Computed values

weberite-type La3TaO7 [Cmcm], In on Ta's site by r2SCAN, against HSE06's band edges => defect's acceptor level, above the valence-band top 1.11 eV, defect's deepest level, from the nearer band edge 1.11 eV
rutile SnO2 [P42/mnm], In on Sn's site by r2SCAN, against HSE06's band edges => defect's acceptor level, above the valence-band top 0.85 eV, defect's deepest level, from the nearer band edge 0.85 eV, peak of the defect's emission 0.97 eV, defect's classical barrier to capture 0.23 eV
rhombohedral NiSi64 [R-3m], Zn substituting for Si by r2SCAN, against HSE06's band edges => defect's acceptor level, above the valence-band top 0.03 eV, defect's deepest level, from the nearer band edge 0.03 eV
wurtzite GaN [P63mc], Sr on Ga's site by r2SCAN, against HSE06's band edges => defect's acceptor level, above the valence-band top 0.92 eV, defect's deepest level, from the nearer band edge 0.92 eV